First-principles data

formula & symmetry & method & result \\
\hline
Na2O & Fm-3m & vdW-DF-cx & unit cell volume 173.5 Å³; number of formula units Z 4 \\
Mo & #229 & r2SCAN-L & volume of the unit cell (2 atoms) 31.62 Å³ \\
InAl$_2$ & #71 & PBE & volume of the conventional unit cell 122.9 Å³; number of formula units Z 2; volume per atom 20.49 Å³ \\
Sc$_4$NiB$_6$ & #65 & r2SCAN & volume of the unit cell (Z = 2) 243.8 Å³; volume per atom 11.08 Å³ \\